TaWAu [P4/nmm]; PBEsol; compression modulus: 251 GPa
CaReF₆ [#148]; PBEsol; maximum spin magnetic moment on a single atom: 1.702 Bohr magnetons
Sc₅HfC₄ [#12]; r2SCAN; magnetization M: 0.11 μ_B/atom
VWMn4 [F-43m]; r2SCAN; stiffness coefficient c11: 272 GPa; stiffness coefficient c12: 74.8 GPa; stiffness coefficient c44: 118 GPa